Calculated properties

Crystal	Space group	Theory	Remark	Formation energy [eV/atom]	expt.
monoclinic MgSe$_2$	C2/m	r2SCAN+rVV10	-	-0.87	-
cubic BaLa$_2$MnO$_6$	F-43m	r2SCAN+U	-	-2.96	-
orthorhombic SrY$_5$Ag$_6$	Cmmm	r²SCAN	-	-0.29	-
orthorhombic Ba$_7$BiS$_5$	Cmcm	r2SCAN+rVV10	-	-2.09	-
monoclinic Na$_2$CaZn$_2$Se$_4$	C2/m	r2SCAN+rVV10	-	-1.26	-
orthorhombic ZrSe$_5$	Cmcm	r2SCAN+D3(BJ)	-	-0.79	-
Cs3Eu2Cl7	I4/mmm	r2SCAN+rVV10	-	-2.57	-
cubic Rb$_3$NaBaW$_3$O$_{12}$	Ia-3	r²SCAN	-	-2.48	-
tetragonal MnPt$_7$Sb$_2$	I4/mmm	r²SCAN	-	-0.41	-
hexagonal ScZnGa	P-62m	BEEF-vdW	-	-0.42	-
tetragonal HfCuAu	P4/mmm	r²SCAN	-	-0.37	-
Ta2O5	C2/m	GGA-PBEsol	-	-2.77	Ta2O5 (β, orthorhombic): formation enthalpy -2045.3 kJ/mol
monoclinic La$_4$N$_2$S$_3$	C2/c	r²SCAN	-	-2.21	-
monoclinic ordered Sn$_{0.1}$Ge$_{0.1}$Si$_{0.8}$	Cm	LDA	-	0.05	-
hexagonal TiNbNi$_6$	P-6m2	r²SCAN	-	-0.36	-
YTaN2O	Pmc21	vdW-DF-C09	doubtful: it includes the strain energy of another functional's geometry	-2.40	-